First-principles data

| Formula | Symmetry | Case | Theory | Average surface energy [J/m^2] | Isotropic part of the mean tensile surface stress [N/m] |
|---|---|---|---|---|---|
| FeNb3S6 | P6322 | (10-10) surface, ending in FeNb2S4 over FeNb2S4 and, on the other side, ending in Nb2S4 over FeNb2S4 | DFT (r2SCAN) | 1.42 | 0.1 |
| Y$_{3}$Ru$_{4}$Al$_{12}$ | P6$_{3}$/mmc | (10$\bar{1}$0) surface, 2 Y termination above 4 Al and, on the other side, 4 Al termination above Y | DFT (r2SCAN) | 1.61 | 1.4 |
| Eu$_{5}$Sn$_{3}$H | I4/mcm | (001) surface, half a plane of SnH termination above 2 Eu | DFT (r2SCAN) | 0.88 | -0.3 |
| barium tungsten oxide-II | - | (100) surface, O termination above O, O, O and Ba$_{2}$W$_{2}$ and, on the other side, O termination above 2 O | DFT (r2SCAN) | 0.44 | 0.7 |
| YPd$_{2}$In | Fm$\bar{3}$m | (100) surface, YIn termination above 2 Pd and, on the other side, 2 Pd termination above YIn | DFT (r2SCAN) | 1.40 | 1.5 |
| SrAg$_{2}$Si$_{2}$ | I4/mmm | (001) surface, 2 Ag termination above Si and, on the other side, Si termination above Sr | DFT (r2SCAN) | 1.18 | -0.7 |
| PtS (platinum monosulfide) | P4$_{2}$/m | (001) surface, Pt termination above 2 S and, on the other side, 2 S termination above 3 Pt | DFT (r2SCAN) | 1.48 | 0.9 |
| Hf3ZrBN3 | Pm-3m | (210) surface, ending in HfZrN2 over Hf2BN and, on the other side, ending in Hf2BN over HfZrN2 | DFT (r2SCAN) | 2.47 | 1.4 |
| Sr$_{4}$Ca$_{3}$Sn$_{3}$N$_{2}$ | Cmmm | (010) surface, N termination above SrCa and, on the other side, Sr termination above Sn | DFT (r2SCAN) | 0.63 | 1.0 |
| SrAg$_{2}$GeSi | I4mm | (101) surface, Ag termination above Ge and, on the other side, Sr termination above Ag and Si | DFT (r2SCAN) | 1.01 | 0.4 |
| La$_{2}$PtCu | Pmc2$_{1}$ | (010) surface, half a plane of LaCu termination above LaCu and, on the other side, half a plane of LaCu termination above LaPt | DFT (r2SCAN) | 0.97 | 1.0 |
| CrNbS5 | P21/m | (20-1) surface, ending in S over Cr, 2 S (out of NbS2), S, S, Nb (out of NbS2) and Cr and, on the other side, ending in 2 S (out of NbS2) over Nb (out of NbS2), S, S, S and Cr | r²SCAN+rVV10 | 0.46 | 0.5 |
| TiAuGa$_{2}$ | P4/mmm | (001) surface, TiAu termination above 2 Ga and, on the other side, 2 Ga termination above TiAu | DFT (r2SCAN) | 1.71 | 2.3 |